formula, theory, remark, result
a-Al₁₈.₅Si₁₂.₅Ta₄.₆O₆₄.₃, r2SCAN+rVV10, a learned potential made the glass, harmonic vibrational heat capacity per unit mass at 100 K 0.203 J/g·K; harmonic vibrational heat capacity per unit mass at 150 K 0.326 J/g·K; harmonic vibrational heat capacity per unit mass at 200 K 0.430 J/g·K; harmonic vibrational heat capacity per unit mass at 250 K 0.516 J/g·K; harmonic vibrational heat capacity per unit mass at room temperature 0.586 J/g·K; harmonic vibrational heat capacity per unit mass at 400 K 0.686 J/g·K
a-Ta₂₆.₆Zr₂.₃O₇₁.₁, r2SCAN+rVV10, a learned potential made the glass, harmonic vibrational heat capacity per unit mass at 500 K 0.356 J/g·K; harmonic vibrational heat capacity per unit mass at 600 K 0.369 J/g·K